Computed values

## K2CuIn3Se6 (C2/c, no. 15)
rVV10 results
conventional cell volume: 2897 Å³
number of formula units Z: 8
volume per atom: 30.18 Å³

## KV2O4(IO3)3 (Ima2)
LDA results
volume of the conventional unit cell: 1034 Å³
number of atoms in the cell: 76